Computed values

Within LDA+U, YLiO2 (space group P63/mmc) is found to have a unit cell volume of 115.1 Å³ and a number of formula units Z of 2.
Within r2SCAN+U+rVV10, β-TiCl3 is found to have a cell volume of 195.7 Å³ and a number of atoms in the cell of 8.
Cu2CdSiSe2Te2 (space group C2) was studied in r2SCAN, where its cell volume (Z = 2) equals 401.6 Å³.
InGaAlAs3 (space group Cc) was studied in LDA, where its unit cell volume (24 atoms) equals 573.2 Å³.
Within PET-MAD-S 1.6+D3(BJ) (machine-learned potential), KLiTe (space group P-6m2) is found to have a unit-cell volume of 92.32 Å³ and a number of formula units Z of 1.
Within r2SCAN, K3Ca2TaO6 (space group C2/m) is found to have a unit cell volume of 358.3 Å³ and a number of atoms in the cell of 24.
ScOI (space group Pmmn) was studied in rVV10, where its cell volume V (6 atoms) equals 140.1 Å³.
Within rev-vdW-DF2, rock-salt PbTe (space group Fm-3m) is found to have a conventional cell volume (Z = 4) of 277.6 Å³.
Co2PdSi2 (space group P4/mbm) was studied in r2SCAN+rVV10, where its unit cell volume equals 114.4 Å³, its number of formula units Z equals 2 and its volume per atom equals 11.44 Å³.
Ag2Sb2S3Te3 (space group Cm) was studied in PBE, where its cell volume V equals 595.4 Å³ and its number of formula units Z equals 2.
Within r2SCAN, RbNaPdH2 (space group P4/nmm) is found to have a cell volume (Z = 2) of 190.8 Å³.
Ag2ThBr6 (space group Pnnm) was studied in r2SCAN+rVV10, where its unit cell volume equals 547.4 Å³ and its number of formula units Z equals 2.
Within PBEsol, Sr2V3O8 (space group C2/m) is found to have a cell volume V (Z = 2) of 330.6 Å³.
Within r2SCAN+rVV10, LiBaBi (space group Pnma) is found to have a unit-cell volume (12 atoms) of 384.4 Å³.
Within PBE, Ba3Cu2Au2 (space group Imm2) is found to have a volume of the unit cell (Z = 2) of 435.3 Å³.
BaZnO2 (space group P3121) was studied in r2SCAN, where its unit-cell volume equals 201.8 Å³ and its number of atoms in the cell equals 12.
wolframite-type NiMoO4 was studied in r2SCAN+U, where its volume of the unit cell equals 127.6 Å³, its number of formula units Z equals 2 and its volume per atom equals 10.63 Å³.
C3H5NO3 (space group P2_1/c) was studied in r2SCAN+rVV10, where its volume of the unit cell equals 405.6 Å³ and its number of atoms in the cell equals 48.
In4As3Sb (space group P3m1) was studied in GFN1-xTB (tight binding), where its unit cell volume (8 atoms) equals 237.2 Å³ and its volume per atom equals 29.65 Å³.
BaZnOS (space group P3m1) was studied in HSE06, where its unit cell volume equals 86.15 Å³, its number of atoms in the cell equals 4 and its volume per atom equals 21.54 Å³.
Within r2SCAN, Zr5B3 (space group P-3m1) is found to have a unit cell volume of 257.0 Å³ and a number of atoms in the cell of 16.
Within CHGNet 0.3.0 (machine-learned potential), Li6NBr3 (space group I4/m) is found to have a unit cell volume of 361.0 Å³, a number of atoms in the cell of 20 and a volume per atom of 18.05 Å³.
Within r2SCAN, Ir3Te4Se2 (space group C2/m) is found to have a unit-cell volume (Z = 2) of 407.0 Å³ and a volume per atom of 22.61 Å³.
Na4Sr2SiAs4 (space group Cc) was studied in HSE06, where its cell volume (44 atoms) equals 1173 Å³.